Computed values

According to r2SCAN+rVV10, C6H12ClNO2 (P21, #4) has an electrons per atom (filled shells, C 2p) of 2.8, a band centre from the valence band top (filled shells, C 2p) of -4.37 eV, an electrons per atom (filled shells, H 1s) of 0.7, a band centre from the valence band top (filled shells, H 1s) of -4.87 eV, an electrons per atom (filled shells, O 2p) of 4.7 and a band centre from the valence band top (filled shells, O 2p) of -3.42 eV.
According to r2SCAN meta-GGA, InSb2GaAlAs5 (Cm, #8) (remark: doubtful) has a mean electronic relative permittivity of 17.84 and a long-wavelength refractive index (mean over directions) of 4.224.